formula  space group  system  functional  remark  result  expt.
α-magnesium bismuthide  No. 164  bismuth monovacancy, defect formation energy minimized over growth conditions  r2SCAN+rVV10 with HSE06 band edges  further charges may be stable  formation energy at the VBM for charge state +1 1.20 eV; formation energy at the VBM for charge state 0 1.44 eV  -
V2O3  P-1  -  r2SCAN+U  -  electron effective mass at 6° from the b axis 36 m_e  -
SrNiC2  Amm2  at 600 K  r2SCAN meta-GGA  -  phonon frequency at which cumulative κ_lat reaches 50% of the total 91 cm⁻¹; phonon frequency at which cumulative κ_lat reaches 90% of the total 203 cm⁻¹  -
Mg2CoNb2O8  C2/c  -  r2SCAN+U  -  conduction-band density-of-states effective mass 5.6 m_e; Nc at 300 K 3.3e+20 cm^-3; energy difference from the first conduction band to the next with the same spin 0.00 eV; separation between Ec↑ and Ec↓ 0.25 eV; hole effective mass 7.3 m_e; valence band DOS mass 4.2 m_e  -
CaNi3PdB (calcium nickel palladium boride)  No. 191  -  r2SCAN meta-GGA  -  plasma energy ħω_p 3.59 eV; root-mean-square Fermi velocity 4.11 ×10⁵ m/s; ρλ 17.1 ×10⁻¹⁶ Ω m²; ωp,min 3.40 eV; largest principal value of ωp 3.94 eV; best-axis ρλ 15.5 ×10⁻¹⁶ Ω m²  -
Y2Ni3PdAs4 (yttrium nickel palladium arsenide)  No. 115  -  r2SCAN meta-GGA  -  product of resistivity and electron mean free path along the least favourable axis 34.2 ×10⁻¹⁶ Ω m²  -
amorphous Zr67B22Nb11  -  -  r2SCAN meta-GGA  a learned potential made the glass; this method failed its lab check  thermal conductivity (electronic + lattice) at 300 K 4.98 W m-1 K-1; 300 K electronic heat conductivity λe 4.40 W m-1 K-1; κph at 300 K 0.58 W m-1 K-1  -
RbTl2ZrI8 (rubidium thallium zirconium iodide)  No. 2  -  r2SCAN+rVV10  -  I 5p PDOS per atom integrated over occupied states 5.3; centre of gravity of the occupied I 5p states with respect to the Fermi energy -2.47 eV  -
ScNbGaC (scandium niobium gallium carbide)  No. 187  -  PBEsol with the coupling to phonons  -  γ 4.14 mJ/(mol K²)  -
AlAsO4  I-4  -  r2SCAN meta-GGA  -  bulk modulus K 23 GPa  AlAsO4 (trigonal, P3121): bulk modulus 36 GPa
Zr3BiN  Cmcm  -  r2SCAN meta-GGA  -  cell volume per atom 19.0 Å³ per atom  -
Ti5C4O  No. 71  -  r2SCAN meta-GGA  -  E_f -1.40 eV/atom  -
trinickel aluminide (Ni3Al)  No. 65  -  DFT (PBEsol)  -  cell length a 5.112 Å; cell parameter along the c axis 2.689 Å; mass per unit volume 7.696 g/cc; average nearest-neighbor distance 2.446 Å  Ni3Al (Pm-3m): density 7.5 g/cm³
Heusler Co2ZrAl  -  -  r2SCAN meta-GGA  -  abs. cross section per particle volume (small sphere in water, 400–700 nm) 9.6 μm²/μm³; abs. cross section per particle volume (small sphere in water, 700–1350 nm) 5.5 μm²/μm³  -
Li4AmSb2 (lithium americium antimonide)  No. 166  -  r2SCAN meta-GGA  -  absolute value of the spin moment μS at the Am site (SOC included) 6.49 μ_B; net spin moment μS from a spin-orbit calculation 6.86 μB per formula unit  -
TiIr3B4 (titanium iridium boride)  No. 176  -  r2SCAN meta-GGA  -  computed VBM–CBM gap 0.00 eV  -
WMoS4 (tungsten molybdenum sulfide)  No. 164  nitrogen substituting for sulfur, Wyckoff position 2d (1/3, 2/3, 0.94), most favorable growth conditions for the defect  r2SCAN+rVV10 with HSE06 band edges  -  formation energy at the VBM for charge state 0 1.46 eV; formation energy at the VBM for charge state -1 1.93 eV  -
SrLaGaGe  Amm2  -  r2SCAN meta-GGA  -  EFG Vzz (Ge) -6.26 ×10²¹ V/m²; asymmetry parameter η of the Ge EFG tensor 0.34; Ge quadrupolar coupling magnitude 29.7 MHz; Ge NQR frequency ν_NQR (highest line) 4.90 MHz  -
lanthanum tantalate (LaTaO4)  No. 36  -  r2SCAN meta-GGA  -  La 5d PDOS per atom integrated over occupied states 1.0; occupied La 5d band center relative to the valence band maximum -2.46 eV; La 4f PDOS per atom integrated over occupied states 0.2; occupied La 4f band center relative to the valence band maximum -1.32 eV; Ta 5d PDOS per atom integrated over occupied states 2.3; occupied Ta 5d band center relative to the valence band maximum -3.48 eV  -
titanium orthosilicate (TiSiO4)  No. 216  silicon self-interstitial, defect formation energy minimized over growth conditions  r2SCAN with HSE06 band edges  further charges may be stable  formation energy with the Fermi level at midgap 3.05 eV  -
Y4SiGe3  No. 8  -  WC  doubtful: it includes the strain energy of another functional's geometry  mixing enthalpy with respect to Cmcm YSi and Cmcm YGe 4.437 meV/atom  -
film of orthorhombic CoGe2(110) on hexagonal NbSe2(0001)  -  -  r2SCAN+rVV10  -  smallest cross-interface atomic separation 2.29 Å; work function of CoGe2 minus that of NbSe2 -1.22 eV  -
NaBaScSi2O7  P21/m  -  r2SCAN meta-GGA  -  computed lowest direct bandgap 5.37 eV  -
VWSe2S2  No. 187  -  r2SCAN+rVV10  -  average on-site harmonic force constant for vanadium 241 N/m; average on-site harmonic force constant for tungsten 408 N/m; average on-site harmonic force constant for selenium 155 N/m; average on-site harmonic force constant for sulfur 214 N/m  -
orthorhombic Cu2GeTe3(010)/monoclinic HfSe3(001) interface  -  -  r2SCAN+rVV10 with HSE06 band edges  this method failed a lab check: a barrier's change between two metals on one substrate  n-SBH 0.208 eV; p-SBH 0.619 eV  -
Pt12Cu3Ga intermetallic  No. 123  -  r2SCAN meta-GGA  -  Pt 5d PDOS per atom integrated over occupied states 9.0; centre of gravity of the occupied Pt 5d states with respect to the Fermi energy -3.46 eV; Cu 3d PDOS per atom integrated over occupied states 9.7; centre of gravity of the occupied Cu 3d states with respect to the Fermi energy -2.34 eV; Ga 4s PDOS per atom integrated over occupied states 1.2; centre of gravity of the occupied Ga 4s states with respect to the Fermi energy -7.40 eV  -
Cr2S2IBr  No. 25  at T = 600 K  r2SCAN+rVV10  -  median speed of the phonons responsible for heat conduction along the easiest heat-flow direction 2.0 km s⁻¹; median phonon lifetime (heat-carrying modes, κ_max direction) 7.3 ps  -
Ba3RhNb4O15  P4/mbm  double counting: following, bands: pbesol, kelvin: 600  PBEsol+DMFT at 600 K  -  smaller of the magnetic-ion shares of the valence and conduction band edge states in DMFT, taken as 0 when no gap exists or a wide band sets it 0.00 %  -
Al5P2Sb3  No. 5  -  PET-MAD-S 1.6 (machine-learned potential)  -  G_VRH 34.79 GPa; Young's modulus E in the Hill approximation 87.60 GPa; max. Γ phonon freq. (computed cell) 396.3 cm⁻¹; Voigt-Reuss-Hill Poisson ratio ν_VRH 0.259; empirical-model Hv 5.253 GPa; polycrystalline longitudinal sound velocity 5.406 km s⁻¹  -
Pt3WO6 (platinum tungsten oxide)  No. 148  -  HSE06 hybrid DFT  -  computed lowest direct bandgap 0.83 eV  -
ScSbO4  No. 14  -  r2SCAN meta-GGA  -  lattice thermal conductivity along the most conductive direction at 300 K (BTE, r2SCAN) 23.96 W m-1 K-1; lattice heat conductivity over linear thermal expansivity (λ_lat/α) at 300 K with the r2SCAN functional 5.43 MW/m  -
χ-WCo3  -  neutral cobalt monovacancy, Co-rich limit  r2SCAN meta-GGA  -  defect formation energy without geometry optimisation 2.15 eV; net magnetic moment change Δμ 0.9 μ_B  -